DFT results

Within PBEsol, BeGeAs2 (I-42d) (temperature: 300) is found to have a κ_lat,c (300 K, BTE, PBEsol) of 40.78 W m⁻¹ K⁻¹. Within PBEsol, B3 beryllium telluride (temperature: 300) is found to have a κ_lat,c (300 K, BTE, PBEsol) of 84.52 W m⁻¹ K⁻¹.